r2SCAN+U+rVV10 predicts that NiICl in C2/m has a unit cell volume (Z = 4) of 300.7 Å³.
HSE06+D3 gives monazite CePO₄ a unit cell volume of 294.5 Å³ and a number of formula units Z of 4.
PET-OMAD-S+D3(BJ) (machine-learned potential) gives ordered MgSe₀.₂₅Te₀.₇₅ in Amm2 a unit cell volume of 483.9 Å³ and a number of atoms in the cell of 16.
MACE-MPA-0 (machine-learned potential) gives MnFeB in Fmmm a unit cell volume (Z = 8) of 209.0 Å³ and a volume per atom of 8.707 Å³.
r2SCAN meta-GGA predicts that CoTa₆As₂ in P-62m has a unit cell volume of 147.0 Å³ and a number of atoms in the cell of 9.
r2SCAN meta-GGA gives AgNb₈ in I4/mmm a unit cell volume of 323.7 Å³ and a number of formula units Z of 2.
revPBE+D3 predicts that KSb in P21/c has a unit cell volume of 584.6 Å³ and a number of formula units Z of 8.
r2SCAN meta-GGA gives Au₁₅Pt in P-6m2 a unit cell volume (Z = 1) of 278.7 Å³.
DFT (PBE) predicts that MoSiC₂ in P6₃mc has a unit cell volume (8 atoms) of 93.90 Å³.
DFT (PBEsol) gives ordered CsBr₀.₅I₀.₅ in P4/mmm a unit cell volume (4 atoms) of 166.9 Å³.
DFT (PBEsol) gives YLa₄Mg₅ in P4/mmm a unit cell volume (10 atoms) of 291.9 Å³.
PET-MAD-S 1.6 (machine-learned potential) gives KLaF₄ in P4/mmm a unit cell volume of 102.3 Å³ and a number of atoms in the cell of 6.
MACE-MPA-0 (machine-learned potential) predicts that AgCl in F-43m has a unit cell volume of 224.7 Å³, a number of formula units Z of 4 and a volume per atom of 28.09 Å³.
r2SCAN meta-GGA gives Al₄GaAs₅ in I-4m2 a unit cell volume of 457.2 Å³ and a number of formula units Z of 2.
HSE06+D3 predicts that C₁₀H₁₀Cl₂ZnN₆O₂ in P-1 has a unit cell volume (Z = 1) of 320.4 Å³.
r2SCAN+D3(BJ) predicts that Rb2Na2MgZn3As4 in Fmm2 has a unit cell volume of 1169 Å³ and a number of formula units Z of 4.
vdW-DF2 gives rock-salt SrS in Fm-3m a unit cell volume of 232.0 Å³ and a number of atoms in the cell of 8.
DFT (PBEsol) predicts that PdSrP in P6₃/mmc has a unit cell volume of 128.6 Å³, a number of formula units Z of 2 and a volume per atom of 21.43 Å³.
HSE06 hybrid DFT predicts that Co17Ge7O32 in P-43m has a unit cell volume of 575.1 Å³ and a number of formula units Z of 1.
r2SCAN meta-GGA predicts that GaRh₄NiFe₆ in I-4m2 has a unit cell volume of 307.4 Å³ and a number of atoms in the cell of 24.
MS-B86bl gives Cd5Al3 in P4/mmm a unit cell volume (8 atoms) of 160.0 Å³.
r2SCAN meta-GGA predicts that RhSr₂O₄ in I4₁/acd has a unit cell volume (Z = 8) of 766.6 Å³.
r2SCAN meta-GGA predicts that La₂BaGeS₂ in P-3m1 has a unit cell volume of 180.1 Å³ and a number of formula units Z of 1.
DFT (PBE) gives Co₉SmSi₂ in I4₁/amd a unit cell volume (48 atoms) of 589.9 Å³ and a volume per atom of 12.29 Å³.